Calculated properties

We ran r2SCAN on a (11-24)-oriented ordered Ba<sub>0.5</sub>Ca<sub>0.5</sub>Ag<sub>2</sub> surface (P6/mmm) and found that its surface formation energy is 0.7 J m⁻².
We ran r2SCAN on a (10-10)-oriented Rb<sub>3</sub>Er(PO<sub>4</sub>)<sub>2</sub> surface (P-3m1) (outermost layer Rb (out of RbPO), subsurface O, PO (out of RbPO) and 2 O) and found that its surface formation energy is 0.8 J m⁻².
When a (100)-oriented Ag<sub>3</sub>BiCl<sub>7</sub> surface (Cm) is calculated with r2SCAN+rVV10 (remark: may be polar), the surface formation energy is 0.2 J m⁻².
When a (10-11)-oriented PaU<sub>3</sub>MoRe surface (P3m1) is calculated with r2SCAN+rVV10, the surface formation energy is 2.6 J m⁻².
When a (130)-oriented RbAgS<sub>3</sub> surface (C2/c) is calculated with r2SCAN, the surface formation energy is 0.2 J m⁻².
When the (11-2) surface of Fe2Al (C2/m) is calculated with r2SCAN, the surface formation energy is 2.1 J m⁻².
When the (100) surface of MgSnP (P4/nmm) (8.8 Å film) is calculated with r2SCAN, the surface formation energy is 0.5 J m⁻².
We ran r2SCAN on a (101)-oriented HfGa surface (Cmcm) and found that its surface formation energy is 1.8 J m⁻².
When the (111) surface of CuMg(OH)3 (P212121) is calculated with r2SCAN+U+rVV10, the surface formation energy is 0.7 J m⁻².
We ran r2SCAN on a (103)-oriented ScTa<sub>2</sub>C<sub>3</sub> surface (Immm) and found that its surface formation energy is 1.6 J m⁻².
When a (010)-oriented Ca<sub>3</sub>Zn<sub>2</sub>Ge<sub>4</sub> surface (C2/m) (8.4 Å thick layer) is calculated with vdW-DF3-opt1 (remark: doubtful: it includes the strain energy of another functional's geometry), the surface formation energy is 1.0 J m⁻².
We ran r2SCAN on a (111)-oriented Nd<sub>4</sub>MgIr surface (F-43m) and found that its surface formation energy is 0.9 J m⁻².
When the (110) surface of BaCd (Pm-3m) (11.7 Å film) is calculated with r2SCAN, the surface formation energy is 0.5 J m⁻².
We ran r2SCAN on a (100)-oriented L12 Fe<sub>3</sub>Ga surface and found that its surface formation energy is 2.2 J m⁻².
When a (310)-oriented A15 triniobium germanide surface (Pm-3n) is calculated with r2SCAN, the surface formation energy is 2.2 J m⁻².
We ran r2SCAN on the (010) surface of In(SeO<sub>3</sub>)(OH) (P-1) (outermost layer 2 O, subsurface Se) and found that its surface formation energy is 0.3 J m⁻².